DFT results

## strontium orthosilicate (P2$_{1}$/m, no. 11)
SevenNet-l3i5 (machine-learned potential) results
unit cell volume: 215.0 Å³
number of formula units Z: 2

## YGa$_{4}$ (Imma, no. 74)
PBEsol results
cell volume (20 atoms): 365.5 Å³

## CdFe$_{2}$SiP (I4mm, no. 107)
r²SCAN results
unit-cell volume (10 atoms): 135.4 Å³

## A15 Zr$_{3}$Au
PET-MAD-S 1.6 (machine-learned potential) results
conventional cell volume: 167.8 Å³
number of atoms in the cell: 8

## Sn$_{2}$GeSi (R3m, no. 160)
GFN1-xTB (tight binding) results
cell volume V (hexagonal axes): 675.5 Å³
number of formula units Z: 6

## ScSb$_{2}$O$_{4}$Cl (P4/mmm, no. 123)
SCAN+rVV10 results
cell volume V (8 atoms): 115.5 Å³

## VSeSN$_{3}$Cl$_{2}$ (P-1, no. 2)
PET-OMat-S+D3(BJ) (machine-learned potential) results
cell volume (Z = 2): 296.9 Å³

## Li$_{2}$CaSi (P4/mmm, no. 123)
PBE results
unit cell volume: 83.48 Å³
number of atoms in the cell: 4

## CuBSeS (Cc)
r2SCANh results
conventional cell volume (Z = 4): 246.4 Å³
volume per atom: 15.40 Å³

## ytterbium(II) chloride (Pbca, no. 61)
PET-OMATPES (a learned potential that was trained on r2SCAN), at its own relaxed structure and not DFT's results
cell volume V (24 atoms): 586.6 Å³

## Cu2Ga2S3Te (P3m1)
HSE06+D3(BJ) results
volume of the unit cell: 157.0 Å³
number of formula units Z: 1
volume per atom: 19.63 Å³

## SnGe$_{2}$O$_{6}$ (P-31m, no. 162)
TPSS results
cell volume V (9 atoms): 94.33 Å³

## RbK2I2 (P4/nmm)
rev-vdW-DF2 results
unit cell volume (Z = 2): 531.5 Å³
volume per atom: 53.15 Å³

## α-tungsten diphosphide
PET-MAD-S 1.6 (machine-learned potential) results
cell volume V (12 atoms): 176.3 Å³
volume per atom: 14.69 Å³

## Mg5HfPt6 (Cmmm)
r²SCAN results
unit-cell volume (24 atoms): 383.3 Å³

## Au$_{3}$P$_{2}$ (P-4m2, no. 115)
MACE-MPA-0 (machine-learned potential) results
cell volume V (Z = 1): 92.72 Å³

## MnFeSiO4 (Pnma)
r2SCAN+U results
volume of the conventional unit cell (Z = 4): 318.4 Å³
volume per atom: 11.37 Å³

## CoCrO4 (P622)
r2SCAN+U+rVV10 results
unit cell volume: 1614 Å³
number of formula units Z: 12

## cuprous oxide (Pn-3m, no. 224)
PBE results
unit cell volume (6 atoms): 79.21 Å³

## Y$_{3}$GaTe$_{2}$ (Immm, no. 71)
r2SCAN+rVV10 results
unit cell volume (12 atoms): 337.3 Å³

## TmRe$_{2}$ (P6$_{3}$/mmc, no. 194)
r²SCAN results
cell volume (Z = 4): 217.2 Å³
volume per atom: 18.10 Å³

## HgO (P3221)
PBEsol results
volume of the conventional unit cell: 98.91 Å³
number of formula units Z: 3

## body-centered cubic vanadium
r²SCAN results
volume of the unit cell: 26.55 Å³
number of atoms in the cell: 2
volume per atom: 13.28 Å³

## Cr3Si-type triniobium aluminide
revTPSS results
unit cell volume (Z = 2): 137.2 Å³

## Ba2ZrSnO6 (Fm-3m)
PBEsol results
cell volume (40 atoms): 573.3 Å³

## Mg6ZnAl (Amm2)
MACE-MPA-0 (machine-learned potential) results
unit cell volume (Z = 6): 992.4 Å³

## rocksalt lanthanum monotelluride
SevenNet-l3i5 (machine-learned potential) results
unit cell volume: 273.4 Å³
number of atoms in the cell: 8
volume per atom: 34.18 Å³

## SmAgBi$_{2}$ (P4/nmm, no. 129)
r²SCAN results
volume of the conventional unit cell (8 atoms): 215.7 Å³

## SrCaO$_{4}$ (C2/m, no. 12)
SevenNet-l3i5 (machine-learned potential) results
remark: doubtful: it relaxed to a cell whose proportions differ from the given one's by over 8%
volume of the unit cell: 170.3 Å³
number of formula units Z: 2

## Ga2Al2PSb3 (Amm2)
PBEsol results
unit-cell volume: 424.9 Å³
number of atoms in the cell: 16

## Th3Pd5-type Y$_{3}$Si$_{5}$
r²SCAN results
conventional cell volume: 158.8 Å³
number of atoms in the cell: 8

## tellurium (C2/m, no. 12)
revTPSS results
cell volume: 190.7 Å³
number of atoms in the cell: 6